Calculated properties

## Nb4GaC3 in P63/mmc
r2SCAN results
Nb RMS displacement per axis at 0 K: 0.031 Å
Ga RMS displacement per axis at 0 K: 0.044 Å
C RMS displacement per axis at 0 K: 0.050 Å

## Ag3SbS4 in Pmn2_1
r2SCAN results
Ag RMS displacement per axis at 0 K: 0.059 Å
Sb RMS displacement per axis at 0 K: 0.040 Å
S RMS displacement per axis at 0 K: 0.058 Å